DFT results

We ran r²SCAN+rVV10 on As2CoCuPd2 (space group P-4m2) and found that its unit-cell volume is 85.20 Å³ and its number of formula units Z is 1.
We ran r2SCAN on CaCd2ZnTe4 (space group R3m) and found that its unit cell volume (hexagonal axes) is 851.6 Å³ and its number of atoms in the cell is 24.